DFT results

## Mg(0001) on TaB(111) (CrB structure)
r2SCAN+rVV10 results
interfacial cleavage energy: 2.49 J m⁻²
min(W_sep, 2γ_metal): 1.33 J m⁻²
contact angle θ: 0 deg
interfacial separation: 1.98 Å